Q: What does rev-vdW-DF2 give for CaZr₂Ir₂ [I4/mmm, #139]?
A: The cell volume (10 atoms) is 224.9 Å³.